DFT results

| Compound | Symmetry | Functional | ΔEf per O atom (RPA) [eV] |
|---|---|---|---|
| SrCa2O3 | P-3m1 | derived from the RPA on formation and cohesion (on r2SCAN's orbitals) | -6.29 |